Computed values

| Compound | Symmetry | Theory | Calculated least direct gap with spin-orbit coupling [eV] |
|---|---|---|---|
| C24H12I4N2 | #2 | r2SCAN+rVV10 | 2.16 |
| Sr2ZrTe4 | Pbam | r2SCAN+rVV10 | 0.34 |
| Li2SnGeSe4 | Cm | r2SCAN+rVV10 | 1.73 |
| lithium mercury gallium chloride LiHg2GaCl4 | #70 | r2SCAN+rVV10 | 3.08 |
| strontium rhenium oxide SrReO3 | #12 | r2SCAN | 0.88 |
| CuGa2Se3I | #8 | r2SCAN+rVV10 | 0.83 |
| Ba4PoSe3 | #47 | r2SCAN+rVV10 | 1.43 |
| cesium barium gold hydride CsBaAu3H6 | #146 | r2SCAN | 2.78 |
| Cs3SnGe2Br9 | P-3m1 | r2SCAN+rVV10 | 0.29 |
| AlTeBr | #14 | r2SCAN+rVV10 | 3.04 |
| Cs2PbCd2S4 | C2/m | r2SCAN+rVV10 | 2.19 |
| actinium magnesium niobium nitride AcMg2NbN4 | #31 | r2SCAN | 2.59 |
| C9H8INO2S | P-1 | r2SCAN+rVV10 | 2.99 |
| thallium mercury chloride Tl10Hg3Cl16 | #87 | r2SCAN+rVV10 | 2.68 |
| tetragonal CsPb2Br5 | - | r2SCAN+rVV10 | 2.99 |
| pyrochlore Bi2Sn2O7 | Fd-3m | r2SCAN | 2.96 |